crystal & symmetry & system & method & result \\
\hline
RuSi$_{0.233}$Sc$_{0.767}$ & Pm$\bar{3}$m, #221 & random alloy & DFT (r2SCAN) & ⟨d$_{NN}$(Ru–Si)⟩ 2.62 Å; ⟨d$_{NN}$(Ru–Sc)⟩ 2.74 Å \\
AuAl$_{0.476}$Ga$_{1.524}$ & Fm$\bar{3}$m, #225 & random alloy & DFT (r2SCAN) & ⟨d$_{NN}$(Au–Al)⟩ 2.60 Å; ⟨d$_{NN}$(Au–Ga)⟩ 2.63 Å \\
Cu$_{2}$HgGe$_{0.4}$Sn$_{0.6}$S$_{4}$ & I$\bar{4}$2m, #121 & random alloy & DFT (r2SCAN) & ⟨d$_{NN}$(Ge–S)⟩ 2.27 Å; ⟨d$_{NN}$(Sn–S)⟩ 2.44 Å \\
Gd$_{0.25}$Ca$_{0.75}$TiO$_{3}$ & Pnma, #62 & random alloy & r2SCAN+U & ⟨d$_{NN}$(Gd–O)⟩ 2.46 Å; ⟨d$_{NN}$(Ca–O)⟩ 2.51 Å \\
Sn$_{0.857}$Cr$_{0.143}$Se$_{2}$ & P$\bar{3}$m1, #164 & random alloy & r2SCAN+rVV10 & ⟨d$_{NN}$(Sn–Se)⟩ 2.71 Å; ⟨d$_{NN}$(Cr–Se)⟩ 2.55 Å \\
Ni$_{0.917}$Ca$_{0.083}$Nb$_{2}$O$_{6}$ & Pbcn, #60 & random alloy & r2SCAN+U & ⟨d$_{NN}$(Ni–O)⟩ 2.07 Å; ⟨d$_{NN}$(Ca–O)⟩ 2.26 Å \\
GdAl$_{0.5}$Sc$_{0.5}$O$_{3}$ & Pnma, #62 & random alloy & DFT (r2SCAN) & ⟨d$_{NN}$(Al–O)⟩ 1.95 Å; ⟨d$_{NN}$(Sc–O)⟩ 2.07 Å \\
Y0.476Hf0.524NiAl & P-62m & random alloy & DFT (r2SCAN) & ⟨d$_{NN}$(Y–Ni)⟩ 2.84 Å; ⟨d$_{NN}$(Y–Al)⟩ 3.08 Å; ⟨d$_{NN}$(Hf–Ni)⟩ 2.73 Å; ⟨d$_{NN}$(Hf–Al)⟩ 3.01 Å \\
Ba0.246Sr0.754O & Fm-3m & random alloy & DFT (r2SCAN) & ⟨d$_{NN}$(Ba–O)⟩ 2.70 Å; ⟨d$_{NN}$(Sr–O)⟩ 2.61 Å \\
CaZn$_{1.2}$Pt$_{3.8}$ & P6/mmm, #191 & random alloy & DFT (r2SCAN) & mean separation between nearest-neighbor zinc atoms 2.73 Å; ⟨d$_{NN}$(Zn–Pt)⟩ 2.61 Å; mean separation between nearest-neighbor platinum atoms 2.70 Å \\
Ta2B0.5Co0.5 & I4/mcm & random alloy & DFT (r2SCAN) & ⟨d$_{NN}$(Ta–B)⟩ 2.51 Å; ⟨d$_{NN}$(Ta–Co)⟩ 2.58 Å; mean separation between nearest-neighbor boron atoms 2.65 Å; ⟨d$_{NN}$(B–Co)⟩ 2.35 Å; mean separation between nearest-neighbor cobalt atoms 2.43 Å \\
Hf$_{2}$Ge$_{0.75}$Ga$_{0.25}$ & I4/mcm, #140 & random alloy & DFT (r2SCAN) & ⟨d$_{NN}$(Hf–Ge)⟩ 2.83 Å; ⟨d$_{NN}$(Hf–Ga)⟩ 2.84 Å; mean separation between nearest-neighbor germanium atoms 2.65 Å; ⟨d$_{NN}$(Ge–Ga)⟩ 2.62 Å; mean separation between nearest-neighbor gallium atoms 2.59 Å \\